MoNb3TiV7 in P3m1, No. 156 / linear response in r²SCAN / electron-phonon coupling constant λ: 0.42